Simulation summary

formula; space group; theory; remark; result
ordered PtSi0.75Ge0.25; Pm, #6; DFT (r2SCAN); without LO-TO splitting; highest Γ-point phonon frequency 402 cm^-1
AgTi3S6; P-31c, #163; DFT (r2SCAN); metallic, and in good metals electrons carry most of the heat; "electronic thermal conductivity κ_e at 300 K estimated using the Wiedemann-Franz law 7.3 W m-1 K-1; Pugh's ratio B/G 1.96; longitudinal speed of sound 4.85 km s⁻¹; transverse sound velocity 2.68 km s⁻¹; average acoustic velocity 2.98 km s⁻¹; Debye temperature (Θ_D) 329 K; minimum lattice contribution to the thermal conductivity 0.78 W m-1 K-1"